Crystal & Symmetry & Theory & Result \\
\hline
orthorhombic Ba₂Au₂In & Cmmm & DFT-r2SCAN & ħω_p 3.99 eV; root-mean-square Fermi velocity 5.53 ×10⁵ m/s; bulk resistivity × electron mean free path 18.4 ×10⁻¹⁶ Ω m²; minimum plasma frequency 3.69 eV; maximum plasma frequency 4.39 eV; ρλ along the most favorable axis 15.3 ×10⁻¹⁶ Ω m² \\
trigonal La₂AgIn₃ & P3m1 & DFT-r2SCAN & ħω_p 1.32 eV; root-mean-square Fermi velocity 3.92 ×10⁵ m/s; bulk resistivity × electron mean free path 121 ×10⁻¹⁶ Ω m²; minimum plasma frequency 0.83 eV; maximum plasma frequency 1.51 eV; ρλ along the most favorable axis 96.7 ×10⁻¹⁶ Ω m² \\
V3Mo2Pd & P4/mmm & DFT-r2SCAN & ħω_p 3.41 eV; root-mean-square Fermi velocity 3.03 ×10⁵ m/s; bulk resistivity × electron mean free path 14.8 ×10⁻¹⁶ Ω m²; minimum plasma frequency 2.42 eV; maximum plasma frequency 3.82 eV; ρλ along the most favorable axis 11.6 ×10⁻¹⁶ Ω m² \\
hexagonal YMn₃B₂ & P6/mmm & DFT-r2SCAN & ħω_p 3.70 eV; root-mean-square Fermi velocity 3.28 ×10⁵ m/s; bulk resistivity × electron mean free path 14.4 ×10⁻¹⁶ Ω m²; minimum plasma frequency 2.65 eV; maximum plasma frequency 5.20 eV; ρλ along the most favorable axis 8.68 ×10⁻¹⁶ Ω m² \\
rhombohedral IrPt₂Sn₄ & R3̄m & DFT-r2SCAN & ħω_p 5.80 eV; root-mean-square Fermi velocity 9.16 ×10⁵ m/s; bulk resistivity × electron mean free path 13.7 ×10⁻¹⁶ Ω m²; minimum plasma frequency 3.91 eV; maximum plasma frequency 6.54 eV; ρλ along the most favorable axis 10.8 ×10⁻¹⁶ Ω m² \\
hexagonal KSn₂ & P6₃/mmc & DFT-r2SCAN & ħω_p 5.05 eV; root-mean-square Fermi velocity 8.57 ×10⁵ m/s; bulk resistivity × electron mean free path 17.0 ×10⁻¹⁶ Ω m²; minimum plasma frequency 4.61 eV; maximum plasma frequency 5.26 eV; ρλ along the most favorable axis 16.2 ×10⁻¹⁶ Ω m² \\
MnRhIrGa & F-43m & DFT-r2SCAN & ħω_p 4.26 eV; root-mean-square Fermi velocity 4.62 ×10⁵ m/s; bulk resistivity × electron mean free path 13.1 ×10⁻¹⁶ Ω m² \\
orthorhombic CaAu₃Zn₂ & Cmcm & DFT-r2SCAN & ħω_p 4.61 eV; root-mean-square Fermi velocity 7.29 ×10⁵ m/s; bulk resistivity × electron mean free path 17.8 ×10⁻¹⁶ Ω m²; minimum plasma frequency 3.78 eV; maximum plasma frequency 5.39 eV; ρλ along the most favorable axis 13.7 ×10⁻¹⁶ Ω m² \\
hexagonal BaAgSn & P6₃/mmc & DFT-r2SCAN & ħω_p 3.56 eV; root-mean-square Fermi velocity 3.80 ×10⁵ m/s; bulk resistivity × electron mean free path 19.2 ×10⁻¹⁶ Ω m²; minimum plasma frequency 1.56 eV; maximum plasma frequency 4.22 eV; ρλ along the most favorable axis 14.2 ×10⁻¹⁶ Ω m² \\
orthorhombic BaSrAu₄ & Immm & DFT-r2SCAN & ħω_p 4.28 eV; root-mean-square Fermi velocity 8.23 ×10⁵ m/s; bulk resistivity × electron mean free path 22.9 ×10⁻¹⁶ Ω m²; minimum plasma frequency 3.37 eV; maximum plasma frequency 4.73 eV; ρλ along the most favorable axis 19.4 ×10⁻¹⁶ Ω m² \\
tetragonal Ca₂NiRhGe₂ & P4̄m2 & DFT-r2SCAN & ħω_p 3.69 eV; root-mean-square Fermi velocity 4.23 ×10⁵ m/s; bulk resistivity × electron mean free path 16.0 ×10⁻¹⁶ Ω m²; minimum plasma frequency 2.96 eV; maximum plasma frequency 4.00 eV; ρλ along the most favorable axis 13.5 ×10⁻¹⁶ Ω m² \\
tetragonal Pt₅InGa & P4/mmm & DFT-r2SCAN & ħω_p 5.37 eV; root-mean-square Fermi velocity 5.38 ×10⁵ m/s; bulk resistivity × electron mean free path 10.6 ×10⁻¹⁶ Ω m²; minimum plasma frequency 4.68 eV; maximum plasma frequency 5.68 eV; ρλ along the most favorable axis 10.0 ×10⁻¹⁶ Ω m² \\
orthorhombic Ca₃Pd₂P₃ & Cmcm & DFT-r2SCAN & ħω_p 2.67 eV; root-mean-square Fermi velocity 4.25 ×10⁵ m/s; bulk resistivity × electron mean free path 32.9 ×10⁻¹⁶ Ω m²; minimum plasma frequency 1.66 eV; maximum plasma frequency 3.84 eV; ρλ along the most favorable axis 17.7 ×10⁻¹⁶ Ω m² \\
rhombohedral Hf₂VIr₃ & R3̄m & DFT-r2SCAN & ħω_p 3.69 eV; root-mean-square Fermi velocity 3.35 ×10⁵ m/s; bulk resistivity × electron mean free path 12.8 ×10⁻¹⁶ Ω m²; minimum plasma frequency 3.57 eV; maximum plasma frequency 3.93 eV; ρλ along the most favorable axis 11.9 ×10⁻¹⁶ Ω m² \\
Ca2PtGe3 & P6/mmm & DFT-r2SCAN & ħω_p 3.29 eV; root-mean-square Fermi velocity 6.30 ×10⁵ m/s; bulk resistivity × electron mean free path 30.2 ×10⁻¹⁶ Ω m²; minimum plasma frequency 2.96 eV; maximum plasma frequency 3.87 eV; ρλ along the most favorable axis 19.7 ×10⁻¹⁶ Ω m² \\
Ti3Nb3Ir2 & R32 & DFT-r2SCAN & ħω_p 3.50 eV; root-mean-square Fermi velocity 3.65 ×10⁵ m/s; bulk resistivity × electron mean free path 15.5 ×10⁻¹⁶ Ω m²; minimum plasma frequency 3.43 eV; maximum plasma frequency 3.63 eV; ρλ along the most favorable axis 14.1 ×10⁻¹⁶ Ω m² \\
orthorhombic Sr₃Ag₅In₆ & Pmmn & DFT-r2SCAN & ħω_p 3.71 eV; root-mean-square Fermi velocity 5.69 ×10⁵ m/s; bulk resistivity × electron mean free path 21.8 ×10⁻¹⁶ Ω m²; minimum plasma frequency 2.58 eV; maximum plasma frequency 4.52 eV; ρλ along the most favorable axis 14.9 ×10⁻¹⁶ Ω m² \\
orthorhombic SrMg₆Sn₆ & Immm & DFT-r2SCAN & ħω_p 3.85 eV; root-mean-square Fermi velocity 5.67 ×10⁵ m/s; bulk resistivity × electron mean free path 20.5 ×10⁻¹⁶ Ω m²; minimum plasma frequency 3.10 eV; maximum plasma frequency 4.65 eV; ρλ along the most favorable axis 14.6 ×10⁻¹⁶ Ω m² \\
monoclinic VTeSe & C2/m & r2SCAN+rVV10 & ħω_p 2.19 eV; root-mean-square Fermi velocity 3.44 ×10⁵ m/s; bulk resistivity × electron mean free path 43.6 ×10⁻¹⁶ Ω m²; minimum plasma frequency 0.80 eV; maximum plasma frequency 3.36 eV; ρλ along the most favorable axis 22.9 ×10⁻¹⁶ Ω m² \\
LaRuP & P213 & DFT-r2SCAN & ħω_p 2.13 eV; root-mean-square Fermi velocity 3.01 ×10⁵ m/s; bulk resistivity × electron mean free path 34.3 ×10⁻¹⁶ Ω m² \\
hexagonal Zr₃Ni₂PtZn₃ & P6̄2m & DFT-r2SCAN & ħω_p 3.74 eV; root-mean-square Fermi velocity 3.75 ×10⁵ m/s; bulk resistivity × electron mean free path 13.8 ×10⁻¹⁶ Ω m²; minimum plasma frequency 3.18 eV; maximum plasma frequency 4.66 eV; ρλ along the most favorable axis 9.32 ×10⁻¹⁶ Ω m² \\
tetragonal La₂Ir₃GaAl₄ & P4̄m2 & DFT-r2SCAN & ħω_p 3.93 eV; root-mean-square Fermi velocity 4.09 ×10⁵ m/s; bulk resistivity × electron mean free path 13.6 ×10⁻¹⁶ Ω m²; minimum plasma frequency 2.59 eV; maximum plasma frequency 4.45 eV; ρλ along the most favorable axis 10.9 ×10⁻¹⁶ Ω m² \\
Li4Au2InAl & P-4m2 & DFT-r2SCAN & ħω_p 7.12 eV; root-mean-square Fermi velocity 10.3 ×10⁵ m/s; bulk resistivity × electron mean free path 10.3 ×10⁻¹⁶ Ω m²; minimum plasma frequency 6.97 eV; maximum plasma frequency 7.19 eV; ρλ along the most favorable axis 10.1 ×10⁻¹⁶ Ω m² \\
hexagonal Ca₂Ir₇Al₁₂ & P6̄ & DFT-r2SCAN & ħω_p 3.07 eV; root-mean-square Fermi velocity 4.23 ×10⁵ m/s; bulk resistivity × electron mean free path 24.5 ×10⁻¹⁶ Ω m²; minimum plasma frequency 1.85 eV; maximum plasma frequency 4.63 eV; ρλ along the most favorable axis 11.7 ×10⁻¹⁶ Ω m² \\
MnCu3 & Pm-3m & DFT-r2SCAN & ħω_p 5.81 eV; root-mean-square Fermi velocity 6.01 ×10⁵ m/s; bulk resistivity × electron mean free path 9.33 ×10⁻¹⁶ Ω m² \\
cubic Zr₆SnBi & Pm3̄ & DFT-r2SCAN & ħω_p 3.53 eV; root-mean-square Fermi velocity 2.90 ×10⁵ m/s; bulk resistivity × electron mean free path 12.3 ×10⁻¹⁶ Ω m²; degree of transport spin polarisation 0.0 % \\
monoclinic BaW₁₆O₄₂(P₂O₇)₂ & C2/m & r2SCAN+U & ħω_p 2.39 eV; root-mean-square Fermi velocity 5.20 ×10⁵ m/s; bulk resistivity × electron mean free path 48.4 ×10⁻¹⁶ Ω m²; minimum plasma frequency 0.19 eV; maximum plasma frequency 3.07 eV; ρλ along the most favorable axis 29.2 ×10⁻¹⁶ Ω m² \\
monoclinic SrLa₂Ni₄Ga₂ & C2/m & DFT-r2SCAN & ħω_p 3.10 eV; root-mean-square Fermi velocity 3.52 ×10⁵ m/s; bulk resistivity × electron mean free path 19.4 ×10⁻¹⁶ Ω m²; minimum plasma frequency 2.42 eV; maximum plasma frequency 3.90 eV; ρλ along the most favorable axis 13.2 ×10⁻¹⁶ Ω m² \\
monoclinic Co₃Rh₂Ir₄ & C2/m & DFT-r2SCAN & ħω_p 5.11 eV; root-mean-square Fermi velocity 3.69 ×10⁵ m/s; bulk resistivity × electron mean free path 7.66 ×10⁻¹⁶ Ω m²; minimum plasma frequency 4.00 eV; maximum plasma frequency 6.46 eV; ρλ along the most favorable axis 5.13 ×10⁻¹⁶ Ω m² \\
monoclinic Co₂PdPt₈ & C2/m & DFT-r2SCAN & ħω_p 4.11 eV; root-mean-square Fermi velocity 3.19 ×10⁵ m/s; bulk resistivity × electron mean free path 11.0 ×10⁻¹⁶ Ω m²; minimum plasma frequency 3.74 eV; maximum plasma frequency 4.29 eV; ρλ along the most favorable axis 9.67 ×10⁻¹⁶ Ω m² \\
trigonal LaCeCu₂Ge₂ & P3̄m1 & DFT-r2SCAN & ħω_p 1.60 eV; root-mean-square Fermi velocity 3.43 ×10⁵ m/s; bulk resistivity × electron mean free path 76.9 ×10⁻¹⁶ Ω m²; minimum plasma frequency 0.84 eV; maximum plasma frequency 1.86 eV; ρλ along the most favorable axis 58.9 ×10⁻¹⁶ Ω m² \\
tetragonal ZrTaMn₂ & P4/mmm & DFT-r2SCAN & ħω_p 5.42 eV; root-mean-square Fermi velocity 5.65 ×10⁵ m/s; bulk resistivity × electron mean free path 10.0 ×10⁻¹⁶ Ω m²; minimum plasma frequency 5.40 eV; maximum plasma frequency 5.44 eV; ρλ along the most favorable axis 10.0 ×10⁻¹⁶ Ω m² \\